Computed values

[r²SCAN] Zr2NbGe2 (P4/mbm), (211) surface: adsorption energy of H by r2SCAN = -1.46 eV, adsorption energy of OH by r2SCAN = -2.608 eV, adsorption energy of H less that of OH by r2SCAN = 1.14 eV
[r²SCAN] C5CrTa5W(010) (Cmmm), slab: large: adsorption energy of H by r2SCAN = -0.25 eV